r2SCAN run on AlGa2Cu2Ba [No. 63] finished: energy above hull (E_hull) = 31 meV per atom, E_coh = 3.56 eV per atom, electronic density of states at the Fermi level N(EF) = 0.23 per eV per atom, unrenormalized Sommerfeld coefficient γ0 = 3.18 mJ/(mol K²), D_calc = 6.38 g/cc
r2SCAN run on Sn7Fe5 [No. 107] finished: energy above hull (E_hull) = 156 meV per atom, E_coh = 3.69 eV per atom, electronic density of states at the Fermi level N(EF) = 0.51 per eV per atom, unrenormalized Sommerfeld coefficient γ0 = 14.4 mJ/(mol K²), D_calc = 7.88 g/cc, heat of formation with spin-orbit effects included = 0.158 eV per atom
r2SCAN run on ZnNbTi [No. 42] finished: energy above hull (E_hull) = 62 meV per atom, E_coh = 4.31 eV per atom, electronic density of states at the Fermi level N(EF) = 0.57 per eV per atom, unrenormalized Sommerfeld coefficient γ0 = 4.02 mJ/(mol K²), D_calc = 6.95 g/cc
r2SCAN run on CuTiGe [No. 62] finished: energy above hull (E_hull) = 22 meV per atom, E_coh = 4.61 eV per atom, electronic density of states at the Fermi level N(EF) = 0.59 per eV per atom, unrenormalized Sommerfeld coefficient γ0 = 4.20 mJ/(mol K²), D_calc = 7.09 g/cc
r2SCAN run on FeMnTa6 [No. 139] finished: energy above hull (E_hull) = 54 meV per atom, E_coh = 6.96 eV per atom, electronic density of states at the Fermi level N(EF) = 0.55 per eV per atom, unrenormalized Sommerfeld coefficient γ0 = 10.32 mJ/(mol K²), D_calc = 15.32 g/cc, heat of formation with spin-orbit effects included = -0.017 eV per atom
r2SCAN run on Bi2InTi5 [No. 140] finished: energy above hull (E_hull) = 24 meV per atom, E_coh = 4.03 eV per atom, electronic density of states at the Fermi level N(EF) = 0.82 per eV per atom, unrenormalized Sommerfeld coefficient γ0 = 15.52 mJ/(mol K²), D_calc = 8.23 g/cc, heat of formation with spin-orbit effects included = -0.201 eV per atom
r2SCAN run on Pt3La3Ca [No. 148] finished: energy above hull (E_hull) = 41 meV per atom, E_coh = 5.48 eV per atom, electronic density of states at the Fermi level N(EF) = 0.71 per eV per atom, unrenormalized Sommerfeld coefficient γ0 = 11.69 mJ/(mol K²), D_calc = 8.64 g/cc, heat of formation with spin-orbit effects included = -1.031 eV per atom
r2SCAN run on AlPd5Ti4 [No. 47] finished: energy above hull (E_hull) = 43 meV per atom, E_coh = 4.88 eV per atom, electronic density of states at the Fermi level N(EF) = 0.67 per eV per atom, unrenormalized Sommerfeld coefficient γ0 = 15.8 mJ/(mol K²), D_calc = 8.17 g/cc
r2SCAN run on Ir5NiSc6 [No. 65] finished: energy above hull (E_hull) = 4 meV per atom, E_coh = 6.39 eV per atom, electronic density of states at the Fermi level N(EF) = 0.31 per eV per atom, unrenormalized Sommerfeld coefficient γ0 = 8.9 mJ/(mol K²), D_calc = 10.85 g/cc, heat of formation with spin-orbit effects included = -1.003 eV per atom
r2SCAN run on Y3MgRu2 [P4/mmm] finished: energy above hull (E_hull) = 0.0 meV per atom, E_coh = 4.75 eV per atom, electronic density of states at the Fermi level N(EF) = 0.59 per eV per atom, unrenormalized Sommerfeld coefficient γ0 = 8.40 mJ/(mol K²), D_calc = 6.04 g/cc
r2SCAN run on Pt2InAl [P63/mmc] finished: energy above hull (E_hull) = 75 meV per atom, E_coh = 5.13 eV per atom, electronic density of states at the Fermi level N(EF) = 0.26 per eV per atom, unrenormalized Sommerfeld coefficient γ0 = 2.40 mJ/(mol K²), D_calc = 12.87 g/cc, heat of formation with spin-orbit effects included = -0.760 eV per atom
r2SCAN run on ZrAgZn2 [Cmcm] finished: energy above hull (E_hull) = 113 meV per atom, E_coh = 3.04 eV per atom, electronic density of states at the Fermi level N(EF) = 0.61 per eV per atom, unrenormalized Sommerfeld coefficient γ0 = 5.72 mJ/(mol K²), D_calc = 8.05 g/cc